crystal & symmetry & method & result \\
\hline
La$_2$Mg$_4$CoPd & Amm2, No. 38 & DFT (r2SCAN) & average volume of lanthanum atoms by Bader partitioning 27.4 Å³; average volume of magnesium atoms by Bader partitioning 13.1 Å³; average volume of cobalt atoms by Bader partitioning 40.0 Å³; average volume of palladium atoms by Bader partitioning 41.3 Å³ \\
Ca$_4$GaBi & C2/c, No. 15 & DFT (r2SCAN) & average volume of calcium atoms by Bader partitioning 20.5 Å³; average volume of gallium atoms by Bader partitioning 50.7 Å³; average volume of bismuth atoms by Bader partitioning 66.1 Å³ \\
Rb2BiPuO6 & Fm-3m & r2SCAN+U & average volume of rubidium atoms by Bader partitioning 22.6 Å³; average volume of bismuth atoms by Bader partitioning 16.9 Å³; average volume of plutonium atoms by Bader partitioning 13.1 Å³; average volume of oxygen atoms by Bader partitioning 14.7 Å³ \\
Ca2La2In2N & I41/amd & DFT (r2SCAN) & average volume of calcium atoms by Bader partitioning 15.6 Å³; average volume of lanthanum atoms by Bader partitioning 25.2 Å³; average volume of indium atoms by Bader partitioning 43.0 Å³; average volume of nitrogen atoms by Bader partitioning 16.5 Å³ \\
Rb$_2$KNaCl$_4$ & Imma, No. 74 & r2SCAN+rVV10 & average volume of rubidium atoms by Bader partitioning 28.1 Å³; average volume of potassium atoms by Bader partitioning 20.6 Å³; average volume of sodium atoms by Bader partitioning 10.3 Å³; average volume of chlorine atoms by Bader partitioning 38.6 Å³ \\
CaPb$_2$UO$_6$ & P2$_1$/c, No. 14 & DFT (r2SCAN) & average volume of calcium atoms by Bader partitioning 11.8 Å³; average volume of lead atoms by Bader partitioning 21.9 Å³; average volume of uranium atoms by Bader partitioning 14.0 Å³; average volume of oxygen atoms by Bader partitioning 14.6 Å³ \\
Mg30CoTiO32 & P4/mmm & r2SCAN+U & average volume of magnesium atoms by Bader partitioning 4.5 Å³; average volume of cobalt atoms by Bader partitioning 10.9 Å³; average volume of titanium atoms by Bader partitioning 7.9 Å³; average volume of oxygen atoms by Bader partitioning 13.9 Å³ \\
LaMn3Sc4O12 & Im-3 & r2SCAN+U & average volume of lanthanum atoms by Bader partitioning 17.4 Å³; average volume of manganese atoms by Bader partitioning 9.5 Å³; average volume of scandium atoms by Bader partitioning 8.0 Å³; average volume of oxygen atoms by Bader partitioning 12.6 Å³ \\
CuN$_4$H$_{12}$I$_4$ & C2/m, No. 12 & r2SCAN+U+rVV10 & average volume of copper atoms by Bader partitioning 11.0 Å³; average volume of nitrogen atoms by Bader partitioning 15.4 Å³; average volume of hydrogen atoms by Bader partitioning 3.9 Å³; average volume of iodine atoms by Bader partitioning 48.6 Å³ \\
ScMnRhPd & F-43m, No. 216 & DFT (r2SCAN) & average volume of scandium atoms by Bader partitioning 9.8 Å³; average volume of manganese atoms by Bader partitioning 12.2 Å³; average volume of rhodium atoms by Bader partitioning 20.9 Å³; average volume of palladium atoms by Bader partitioning 20.0 Å³ \\
BaCa$_2$LaRu & P4/mmm, No. 123 & DFT (r2SCAN) & average volume of barium atoms by Bader partitioning 44.0 Å³; average volume of calcium atoms by Bader partitioning 22.7 Å³; average volume of lanthanum atoms by Bader partitioning 36.5 Å³; average volume of ruthenium atoms by Bader partitioning 58.2 Å³ \\
K$_2$BaCdBi$_2$ & Pmc2$_1$, No. 26 & r2SCAN+rVV10 & average volume of potassium atoms by Bader partitioning 24.9 Å³; average volume of barium atoms by Bader partitioning 30.5 Å³; average volume of cadmium atoms by Bader partitioning 29.5 Å³; average volume of bismuth atoms by Bader partitioning 55.9 Å³ \\
C$_{21}$H$_{28}$N$_2$O$_6$ & P1, No. 1 & r2SCAN+rVV10 & average volume of carbon atoms by Bader partitioning 8.6 Å³; average volume of hydrogen atoms by Bader partitioning 6.0 Å³; average volume of oxygen atoms by Bader partitioning 14.7 Å³; average volume of nitrogen atoms by Bader partitioning 19.5 Å³ \\
Sr8Rh3RuO16 & I-4 & DFT (r2SCAN) & average volume of strontium atoms by Bader partitioning 16.3 Å³; average volume of rhodium atoms by Bader partitioning 10.7 Å³; average volume of ruthenium atoms by Bader partitioning 9.7 Å³; average volume of oxygen atoms by Bader partitioning 13.2 Å³ \\
La3Ir4Sn13 & Pm-3n & DFT (r2SCAN) & average volume of lanthanum atoms by Bader partitioning 22.2 Å³; average volume of iridium atoms by Bader partitioning 23.8 Å³; average volume of tin atoms by Bader partitioning 24.0 Å³ \\
KNaPuCl$_6$ & P-31c, No. 163 & r2SCAN+U & average volume of potassium atoms by Bader partitioning 22.5 Å³; average volume of sodium atoms by Bader partitioning 9.3 Å³; average volume of plutonium atoms by Bader partitioning 18.0 Å³; average volume of chlorine atoms by Bader partitioning 37.1 Å³ \\
YBi$_3$ & Pmm2, No. 25 & r2SCAN+rVV10 & average volume of yttrium atoms by Bader partitioning 18.5 Å³; average volume of bismuth atoms by Bader partitioning 37.6 Å³ \\
Ba$_4$(CN$_2$)N$_2$ & Pnma, No. 62 & DFT (r2SCAN) & average volume of barium atoms by Bader partitioning 27.6 Å³; average volume of carbon atoms by Bader partitioning 6.6 Å³; average volume of nitrogen atoms by Bader partitioning 20.2 Å³ \\
Ac$_2$In(SH)S$_4$ & Cmc2$_1$, No. 36 & DFT (r2SCAN) & average volume of indium atoms by Bader partitioning 17.0 Å³; average volume of actinium atoms by Bader partitioning 23.9 Å³; average volume of hydrogen atoms by Bader partitioning 6.0 Å³; average volume of sulfur atoms by Bader partitioning 28.5 Å³ \\
CrRh4Ir & Cmmm & DFT (r2SCAN) & average volume of chromium atoms by Bader partitioning 9.1 Å³; average volume of rhodium atoms by Bader partitioning 14.2 Å³; average volume of iridium atoms by Bader partitioning 16.1 Å³ \\
Ba$_2$PaPuO$_6$ & P2$_1$/c, No. 14 & r2SCAN+U & average volume of barium atoms by Bader partitioning 24.3 Å³; average volume of protactinium atoms by Bader partitioning 15.6 Å³; average volume of plutonium atoms by Bader partitioning 18.1 Å³; average volume of oxygen atoms by Bader partitioning 15.3 Å³ \\
SrPtAuBi$_2$ & P2$_1$/m, No. 11 & r2SCAN+rVV10 & average volume of strontium atoms by Bader partitioning 20.7 Å³; average volume of platinum atoms by Bader partitioning 28.5 Å³; average volume of gold atoms by Bader partitioning 26.4 Å³; average volume of bismuth atoms by Bader partitioning 27.7 Å³ \\
HfTaB$_3$ & Cmcm, No. 63 & DFT (r2SCAN) & average volume of hafnium atoms by Bader partitioning 11.1 Å³; average volume of tantalum atoms by Bader partitioning 13.2 Å³; average volume of boron atoms by Bader partitioning 9.2 Å³ \\
Fe$_4$ZnGe & C2/m, No. 12 & DFT (r2SCAN) & average volume of iron atoms by Bader partitioning 11.7 Å³; average volume of zinc atoms by Bader partitioning 11.8 Å³; average volume of germanium atoms by Bader partitioning 14.9 Å³ \\